{"compound": "ScCuCl4", "space_group": "C2/c, No. 15", "method": "r²SCAN+rVV10 shifted to the HSE06 gap", "n∞": 1.94, "high-frequency dielectric constant": 3.78, "n at 589 nm": 2.02, "static electronic birefringence": 0.118, "optical anisotropy Δn (589 nm)": 0.142, "Abbe number": 14}